| Compound | Symmetry | Method | Result |
|---|---|---|---|
| hexagonal MnNiGe | P63/mmc | MACE-MPA-0 (machine-learned potential) | conventional cell volume 77.94 Å³; number of atoms in the cell 6; volume per atom 12.99 Å³ |
| Mg2CuZn3 | No. 194 | r²SCAN | volume of the unit cell (Z = 4) 369.1 Å³ |
| WTi3C4 | No. 139 | PBEsol | cell volume V (Z = 2) 158.4 Å³; volume per atom 9.900 Å³ |
| LaYS3 | P3m1 | PBE | volume of the conventional unit cell (Z = 1) 125.8 Å³; volume per atom 25.15 Å³ |
| Ta3VRh2 | No. 42 | r²SCAN | unit-cell volume 392.5 Å³; number of formula units Z 4 |
| PbHgZn3S5 | No. 160 | PBEsol | volume of the unit cell (hexagonal axes) 684.1 Å³; number of formula units Z 3 |
| HfGeTe4 | No. 36 | PBE | unit cell volume 768.0 Å³; number of atoms in the cell 24 |
| ScRe3OsSi2 | No. 38 | r²SCAN | cell volume (Z = 4) 430.4 Å³; volume per atom 15.37 Å³ |
| La2PtAl6Si4 | R-3m | PBEsol | unit cell volume (hexagonal axes, 39 atoms) 791.6 Å³; volume per atom 20.30 Å³ |
| HgTa2O6 | No. 136 | HSE06 | volume of the conventional unit cell (18 atoms) 229.1 Å³; volume per atom 12.73 Å³ |
| Ir2MnGe | No. 139 | r²SCAN | volume of the conventional unit cell 111.7 Å³; number of formula units Z 2; volume per atom 13.96 Å³ |
| h-BN | No. 194 | rev-vdW-DF2 | unit cell volume 35.85 Å³; number of formula units Z 2; volume per atom 8.963 Å³ |
| K3Cu3Ta2Se8 | No. 15 | r²SCAN+rVV10 | unit cell volume 1722 Å³; number of atoms in the cell 64 |
| Ti5Te | No. 65 | PBEsol | volume of the conventional unit cell (12 atoms) 205.1 Å³ |
| Zr3In | No. 194 | r²SCAN | cell volume V (8 atoms) 179.6 Å³; volume per atom 22.46 Å³ |
| KCu3Te3 | No. 223 | r²SCAN | unit cell volume (Z = 2) 380.7 Å³; volume per atom 27.19 Å³ |